Simulation summary

[PBEsol+DMFT] Mo2Ta5 (I4/mmm): maximum PM-phase persistent d-shell moment = 0.089 Bohr magnetons, maximum equal-time d-shell moment = 1.725 Bohr magnetons, quasiparticle mass enhancement 1/Z = 1.033
[PBEsol+DMFT] Hg5Cu4Mn (P4/mmm): maximum PM-phase persistent d-shell moment = 3.578 Bohr magnetons, maximum equal-time d-shell moment = 3.674 Bohr magnetons